DFT results

We ran r²SCAN on Cs2TiGe3O9 (#176) and found that its shortest Ge–O distance is 1.72 Å, its shortest Ti–O distance is 1.96 Å and its shortest Cs–O distance is 3.10 Å.